Calculated properties

Task: estimate the PBE result for Mg2Sn (space group P-62m).
Answer: unit cell volume (9 atoms) 214.8 Å³ and volume per atom 23.87 Å³

Task: estimate the TM result for BaCuSn3 (space group I4mm).
Answer: unit cell volume (10 atoms) 258.3 Å³ and volume per atom 25.83 Å³

Task: estimate the MACE-MPA-0 (machine-learned potential) result for PbSnO3 (space group I4/m).
Answer: unit cell volume (40 atoms) 712.0 Å³ and volume per atom 17.80 Å³

Q: What does r2SCAN+D3(BJ) give for H2ZnF4 (space group C2/m)?
A: The unit cell volume (Z = 2) is 125.1 Å³.

Q: What does r2SCAN+U give for kieserite-type CoSO4·H2O?
A: The unit cell volume (36 atoms) is 354.6 Å³.

Task: estimate the LDA result for Cs2SnCl2Br2 (space group I4/mmm).
Answer: unit cell volume (14 atoms) 499.3 Å³

Task: estimate the LDA result for ordered In0.25Ga0.25Al0.5P (space group Amm2).
Answer: unit cell volume 337.2 Å³ and number of atoms in the cell 16

Q: What does r2SCAN give for Ca3Cu3ZnGa (space group Cmc21)?
A: The unit cell volume (Z = 4) is 657.6 Å³.

Q: What does rev-vdW-DF2 give for NiN4H6O4 (space group C2/m)?
A: The unit cell volume is 283.9 Å³ and the number of formula units Z is 2.

Task: estimate the PET-OMAD-S (machine-learned potential) result for B2 KCl.
Answer: unit cell volume 52.20 Å³ and number of formula units Z 1

Task: estimate the rev-vdW-DF2 result for Hf2VSe4Te2 (space group C2/m).
Answer: unit cell volume 448.9 Å³ and number of atoms in the cell 18

Q: What does r2SCAN give for covellite CuS?
A: The unit cell volume (Z = 6) is 201.2 Å³.

Q: What does r2SCAN give for Ag5AuSn2 (space group Pbam)?
A: The unit cell volume is 301.9 Å³, the number of atoms in the cell is 16 and the volume per atom is 18.87 Å³.

Task: estimate the PBEsol result for Hf2ZrO6 (space group Immm).
Answer: unit cell volume (Z = 2) 191.6 Å³ and volume per atom 10.64 Å³

Task: estimate the MS0 result for Ca2SnTe3 (space group Immm).
Answer: unit cell volume 394.9 Å³ and number of atoms in the cell 12

Task: estimate the r2SCAN result for Pt5Si2 (space group I4/mcm).
Answer: unit cell volume 412.4 Å³ and number of atoms in the cell 28

Task: estimate the r2SCAN result for SrCaSn2O6 (space group Fm-3m).
Answer: unit cell volume 528.4 Å³, number of formula units Z 4 and volume per atom 13.21 Å³

Q: What does SCAN+rVV10 give for IrO2 (space group P42/mnm)?
A: The unit cell volume is 63.32 Å³ and the number of formula units Z is 2.

Task: estimate the MACE-MPA-0 (machine-learned potential) result for SrCuFeO3 (space group Amm2).
Answer: unit cell volume 169.7 Å³ and number of formula units Z 2

Task: estimate the GFN1-xTB (tight binding) result for Sn8PbSi (space group I-4).
Answer: unit cell volume 667.5 Å³ and number of formula units Z 2

Task: estimate the MACE-MPA-0 (machine-learned potential) result for PdIrCo4Pt2 (space group P2/m).
Answer: unit cell volume (Z = 1) 107.7 Å³ and volume per atom 13.46 Å³

Q: What does PBE+U give for TiZrO4 (space group Cmmm)?
A: The unit cell volume is 144.3 Å³ and the number of formula units Z is 2.

Task: estimate the r2SCAN+rVV10 result for Ba4P2O (space group I4mm).
Answer: unit cell volume (Z = 2) 438.1 Å³

Q: What does PBEsol give for NiPtF6 (space group R-3)?
A: The unit cell volume (hexagonal axes, 24 atoms) is 286.0 Å³.